Calculated properties

At the DFT-r2SCAN level, K4NaMg3F12 (#229) shows a ⟨q_Bader⟩(K) of 0.90 e, a ⟨q_Bader⟩(Na) of 0.89 e, a ⟨q_Bader⟩(Mg) of 1.79 e and a ⟨q_Bader⟩(F) of -0.82 e. At the r²SCAN+rVV10 level, Cu2CdGeTe3S(10-1) (#8) (remark: may be polar) shows an E_surf of 0.5 J/m2. According to DFT-HSE06, CuAu2AsSe4 (#121) has an electronic DOS in a window of about ±0.2 eV centered on the Fermi energy of 0.035 states/eV per atom. According to r²SCAN+rVV10, Ba2Ag3InSb4 (#115) has an imaginary part of the interband dielectric function at 0.5 eV of 8.7, an imaginary part of the interband dielectric function at 0.75 eV of 7.2, an imaginary part of the interband dielectric function at 1 eV of 9.4, an imaginary part of the interband dielectric function at 1.25 eV of 8.7, an imaginary part of the interband dielectric function at 1.5 eV of 11 and an imaginary part of the interband dielectric function at 2 eV of 14. According to DFT-PBEsol, Heusler Co2FeGe (Fm-3m) has an atomic volume of 11 Å³/atom. At the MACE-MPA-0 (machine-learned potential) level, Ti2Au2C (#166) shows a Hill-averaged shear modulus G_H of 40.89 GPa, an isotropic Young's modulus in the Voigt–Reuss–Hill (VRH) scheme of 110.2 GPa, an elastic constant C11 of 190.5 GPa, an elastic constant C12 of 85.59 GPa, an elastic constant C13 of 90.69 GPa and an elastic constant C33 of 172.3 GPa. At the DFT-r2SCAN level, TiCuGaGe (#129) shows a main component V_zz of the EFG tensor at Ti of -0.18 ×10²¹ V/m², an asymmetry parameter η of the Ti EFG tensor of 0.00, a size of the Ti NMR quadrupolar coupling C_Q of 1.06 MHz, a highest zero-field quadrupole resonance frequency of the Ti nuclei of 0.227 MHz, a main component V_zz of the EFG tensor at Cu of 0.29 ×10²¹ V/m² and an asymmetry parameter η of the Cu EFG tensor of 0.00. According to DFT-r2SCAN, Cr5As (#12) has a density of states at the Fermi level of 0.32 per eV per atom. According to DFT-HSE06, Mg on Cu's site in Cu2CdSiTe2S2 (Fmm2) has an ε(+/0) − E_v of 1.15 eV and an E_c − ε(+/0) of 0.02 eV. At the SOGGA level, LaCo2P2(100) (#129) (8.0 Å thick film) (remark: doubtful) shows an electronic DOS in a window of about ±0.2 eV centered on the Fermi energy of 0.601 states/eV per atom and a maximum spin magnetic moment on a single atom of 0.000 Bohr magnetons. At the DFT-r2SCAN level, Sc2RuIrGa4 (Amm2) shows a nearest-neighbour Ru–Ga distance of 2.53 angstrom, a nearest-neighbour Ir–Ga distance of 2.54 angstrom, a nearest-neighbour Sc–Ru distance of 2.72 angstrom and a nearest-neighbour Sc–Ir distance of 2.77 angstrom. According to DFT-r2SCAN, Ca3Pa2ZrN6 (#12) has a wavelength of the dip in reflectivity of 670 nm and a R at the reflectance dip of 13 %.